Within r²SCAN + spin-orbit coupling, AuTbGe [P6₃mc, no. 186] (remark: The undoped crystal's own electrons and holes change the coefficient by 10 μV/K or more up to 10²⁰ per cm³ at 300 K, up to 10²⁰ at 600 K and up to 10²⁰ at 900 K, and the second set's often at heavier doping and lower temperature too. Those values, of which some even have their sign reversed, hang on the overlap, and on giving electrons and holes the same relaxation time. r2SCAN can close a real gap. In the DFT code and without spin-orbit coupling, HSE06 gives these bands no gap) is found to have an intrinsic Seebeck coefficient along the a axis at room temperature of -30 μV/K, an intrinsic Seebeck coefficient along the a axis at 600 K of -19 μV/K, an intrinsic Seebeck coefficient along the a axis at 900 K of -7 μV/K, a thermoelectric power of the undoped crystal parallel to the c axis at room temperature of -42 μV/K, a thermoelectric power of the undoped crystal parallel to the c axis at 600 K of -48 μV/K and a thermoelectric power of the undoped crystal parallel to the c axis at 900 K of -40 μV/K.
PdLi₂O₂ [Immm, no. 71] was studied in r²SCAN + spin-orbit coupling, where its intrinsic Seebeck coefficient along the a axis at 900 K equals -367 μV/K, its intrinsic Seebeck coefficient along the b axis at 900 K equals 91 μV/K and its thermoelectric power of the undoped crystal parallel to the c axis at 900 K equals -624 μV/K.
Within HSE06 + spin-orbit coupling, BiLaOSe₂ [P4/nmm, no. 129] is found to have an intrinsic Seebeck coefficient along the a axis at room temperature of -225 μV/K, an intrinsic Seebeck coefficient along the a axis at 600 K of -121 μV/K and an intrinsic Seebeck coefficient along the a axis at 900 K of -87 μV/K.
Within r²SCAN + spin-orbit coupling, monoclinic BiBaO₃ [C2/m, no. 12] (remark: The undoped crystal's own electrons and holes change the coefficient by 10 μV/K or more up to 10¹⁸ per cm³ at 300 K, up to 10²⁰ at 600 K and up to 10²⁰ at 900 K, and the second set's often at heavier doping and lower temperature too. Those values, of which some even have their sign reversed, hang on the gap, and on giving electrons and holes the same relaxation time. r2SCAN usually makes a gap too narrow. HSE06 gives these bands a gap of 0.59 eV) is found to have a Seebeck coefficient α without doping (third most conductive axis, T = 300 K) of -310 μV/K, a Seebeck coefficient α without doping (third most conductive axis, T = 600 K) of -154 μV/K and a Seebeck coefficient α without doping (third most conductive axis, T = 900 K) of -107 μV/K.
Nb₃S₅ [P1, no. 1] was studied in HSE06 + spin-orbit coupling, where its intrinsic S(300 K) along the σ_max axis equals 38 μV/K, its intrinsic S(600 K) along the σ_max axis equals 58 μV/K, its intrinsic S(900 K) along the σ_max axis equals 67 μV/K, its zero-doping Seebeck coefficient at room temperature in the second most conductive principal direction equals 19 μV/K, its zero-doping Seebeck coefficient at 600 K in the second most conductive principal direction equals 55 μV/K and its zero-doping Seebeck coefficient at 900 K in the second most conductive principal direction equals 83 μV/K.
MgGe2Se3 [Immm] was studied in HSE06 + spin-orbit coupling, where its intrinsic S at 600 K equals -60 μV/K and its intrinsic S at 900 K equals -47 μV/K.
In₃ScY₂Se₆ [C2/m, no. 12] was studied in r²SCAN + spin-orbit coupling (remark: The undoped crystal's own electrons and holes change the coefficient by 10 μV/K or more up to 10¹⁸ per cm³ at 900 K, and the second set's often at heavier doping and lower temperature too. Those values hang on the gap, and on giving electrons and holes the same relaxation time. r2SCAN usually makes a gap too narrow. HSE06 gives these bands a gap of 0.95 eV), where its intrinsic S at 600 K equals 331 μV/K and its intrinsic S at 900 K equals 236 μV/K.
ordered MgSiAs₀.₅P₁.₅ [C2, no. 5] was studied in r²SCAN + spin-orbit coupling, where its intrinsic S at 900 K equals -434 μV/K.
Ge₃SeS₂ [P2₁/m, no. 11] was studied in r²SCAN + spin-orbit coupling (remark: The undoped crystal's own electrons and holes change the coefficient by 10 μV/K or more up to 10¹⁸ per cm³ at 600 K and up to 10¹⁹ at 900 K, and the second set's often at heavier doping and lower temperature too. Those values, of which some even have their sign reversed, hang on the gap, and on giving electrons and holes the same relaxation time. r2SCAN usually makes a gap too narrow. HSE06 gives these bands a gap of 0.88 eV), where its intrinsic S at room temperature equals -599 μV/K, its intrinsic S at 600 K equals -311 μV/K and its intrinsic S at 900 K equals -217 μV/K.
ordered ZrTe₀.₅S₁.₅ [C2/m, no. 12] was studied in HSE06 + spin-orbit coupling, where its Seebeck coefficient α without doping (third most conductive axis, T = 300 K) equals -565 μV/K, its Seebeck coefficient α without doping (third most conductive axis, T = 600 K) equals -399 μV/K and its Seebeck coefficient α without doping (third most conductive axis, T = 900 K) equals -334 μV/K.
Within HSE06 + spin-orbit coupling, LuBiO2 [R-3m] is found to have an intrinsic Seebeck coefficient along the a axis at room temperature of 0 μV/K, an intrinsic Seebeck coefficient along the a axis at 600 K of -1 μV/K, an intrinsic Seebeck coefficient along the a axis at 900 K of -2 μV/K, a thermoelectric power of the undoped crystal parallel to the c axis at room temperature of -21 μV/K, a thermoelectric power of the undoped crystal parallel to the c axis at 600 K of -142 μV/K and a thermoelectric power of the undoped crystal parallel to the c axis at 900 K of -204 μV/K.
Within r²SCAN + spin-orbit coupling, Te₂Se [P6₃mc, no. 186] (remark: The undoped crystal's own electrons and holes change the coefficient by 10 μV/K or more up to 10¹⁹ per cm³ at 600 K and up to 10²⁰ at 900 K, and the second set's often at heavier doping and lower temperature too. Those values, of which some even have their sign reversed, hang on the gap, and on giving electrons and holes the same relaxation time. r2SCAN usually makes a gap too narrow. HSE06 gives these bands a gap of 0.41 eV) is found to have an intrinsic S at room temperature of -58 μV/K, an intrinsic S at 600 K of -41 μV/K and an intrinsic S at 900 K of -34 μV/K.
Within HSE06 + spin-orbit coupling, BiCa₂Ba₂AsO [I4mm, no. 107] is found to have an intrinsic Seebeck coefficient along the a axis at 600 K of 4 μV/K, an intrinsic Seebeck coefficient along the a axis at 900 K of 2 μV/K, a thermoelectric power of the undoped crystal parallel to the c axis at room temperature of -484 μV/K, a thermoelectric power of the undoped crystal parallel to the c axis at 600 K of -370 μV/K and a thermoelectric power of the undoped crystal parallel to the c axis at 900 K of -294 μV/K.
Cu2ZnSnS4 [Pmn21] was studied in r²SCAN + spin-orbit coupling (remark: The undoped crystal's own electrons and holes change the coefficient by 10 μV/K or more up to 10¹⁹ per cm³ at 600 K and up to 10²⁰ at 900 K, and the second set's often at heavier doping and lower temperature too. Those values, of which some even have their sign reversed, hang on the gap, and on giving electrons and holes the same relaxation time. r2SCAN usually makes a gap too narrow. HSE06 gives these bands a gap of 1.22 eV), where its thermoelectric power of the undoped crystal parallel to the c axis at room temperature equals -597 μV/K, its thermoelectric power of the undoped crystal parallel to the c axis at 600 K equals -299 μV/K and its thermoelectric power of the undoped crystal parallel to the c axis at 900 K equals -196 μV/K.
AgLaBaSe₃ [Cmcm, no. 63] was studied in r²SCAN + spin-orbit coupling, where its intrinsic S at 900 K equals -276 μV/K.
WSrN₃ [P1, no. 1] was studied in r²SCAN + spin-orbit coupling (remark: The undoped crystal's own electrons and holes change the coefficient by 10 μV/K or more up to 10¹⁸ per cm³ at 900 K, and the second set's often at heavier doping and lower temperature too. Those values hang on the gap, and on giving electrons and holes the same relaxation time. r2SCAN usually makes a gap too narrow. HSE06 gives these bands a gap of 1.92 eV), where its intrinsic S at 600 K equals -361 μV/K and its intrinsic S at 900 K equals -345 μV/K.